First-principles data

PET-MAD-S 1.6 (machine-learned potential) run on ZnGa2Po4 (space group I-42m) finished: volume of the unit cell = 461.0 Å³, number of formula units Z = 2